First-principles data

At the DFT (r2SCAN) level, F10 Np1 Rb4 (space group I4/m, #87) shows a net spin moment of 0.00 Bohr magnetons per atom.

According to DFT (r2SCAN), Ba3 Cu3 O12 Sc4 (space group I4/mcm, #140) has a net spin moment of 0.14 Bohr magnetons per atom.

According to r2SCAN+rVV10, O2 Pb1 Rb2 (space group P-1, #2) has a net spin moment of 0.00 Bohr magnetons per atom.

At the r2SCAN+rVV10 level, NaAgRuBr6 (space group P-31c) shows a net spin moment of 0.00 Bohr magnetons per atom.